- Sc2CrInC (space group P4/mmm): r2SCAN incompressibility 107 GPa
- orthorhombic GePtTe (space group #29): r2SCAN+rVV10 incompressibility 125 GPa
- cubic FeGaIrTa (space group #216): r2SCAN incompressibility 225 GPa
- Mg3Ag2Zn (space group P4/mmm): r2SCAN incompressibility 66 GPa
- tetragonal CoLiO4Ru (space group #91): r2SCAN+U incompressibility 133 GPa
- orthorhombic Si2TiZr (space group #38): PBEsol incompressibility 151 GPa
- KLuP2O7 (space group P21/c): r2SCAN incompressibility 37 GPa
- tetragonal GeNiO6Ta (space group #102): r2SCAN+U incompressibility 208 GPa
- tetragonal Al16Ni3Y4 (space group #123): r2SCAN incompressibility 97 GPa
- TlScS2 (space group P63/mmc): r2SCAN incompressibility 56 GPa
- SrMg2Sn4 (space group C2/c): r2SCAN incompressibility 42 GPa
- orthorhombic Co4Ge2Si2Ta3 (space group #71), on the lattice of Zr3Co4Ge2Si2: r2SCAN incompressibility 152 GPa